Computed values

Within r2SCAN+rVV10, the (101) surface of Sc6ZnTe2 (Pnma) is found to have a work function of 3.35 eV.

The (100) surface of HfTiCu3 (P4/nmm) (4.8 Å film) was studied in LDA, where its work function equals 3.75 eV.

MnIr3(10-12) surface (P6_3/mmc) was studied in r²SCAN, where its work function equals 4.90 eV.

Within r²SCAN, TiW3(110) surface (Fm-3m) (outermost layer TiW3, subsurface TiW3) is found to have a work function of 4.79 eV.